[r2SCAN meta-GGA] Sr10N5BrCl4 in R-3m: cell volume (hexagonal axes) = 1399 Å³, number of formula units Z = 3
[PET-OMAD-S (machine-learned potential)] Ta2N in R-3m: unit cell volume (hexagonal axes, Z = 3) = 118.1 Å³, volume per atom = 13.12 Å³
[r2SCAN meta-GGA] Ba3(O2)4 in P21/m: conventional cell volume (22 atoms) = 381.9 Å³
[r2SCAN meta-GGA] Ba2ZnSi2O7 in C2/c: unit-cell volume = 715.2 Å³, number of atoms in the cell = 48, volume per atom = 14.90 Å³
[DFT (PBE)] ZrO2 in Pca21: volume of the conventional unit cell (12 atoms) = 139.2 Å³
[r2SCAN meta-GGA] Sr2HfTiO6 in P4/mmm: unit-cell volume (10 atoms) = 129.4 Å³
[HSE06 hybrid DFT] LiGaSi2N4 in Cmc21: volume of the conventional unit cell = 313.0 Å³, number of formula units Z = 4
[r2SCAN meta-GGA] Co3Si in P6_3/mmc: cell volume = 84.72 Å³, number of formula units Z = 2
[r²SCAN+rVV10] Rb6Au3BrCl2 in C2/m: unit cell volume (24 atoms) = 922.3 Å³
[DFT-LDA] Y3FeIn5 in P-62m (remark: not the ground state): unit cell volume (9 atoms) = 197.6 Å³
[r2SCAN meta-GGA] LaCoNi2 in R-3m: volume of the conventional unit cell (hexagonal axes) = 211.3 Å³, number of formula units Z = 3
[r2SCAN meta-GGA] tetragonal TlInTe2: cell volume (16 atoms) = 545.8 Å³